* WSSe in Pmma, 2D sheet, 4-layer slab: rVV10 energy of cleavage 0.49 J m⁻²
* CaAg in Cmcm: r2SCAN ρλ along the worst axis 17.6 ×10⁻¹⁶ Ω m²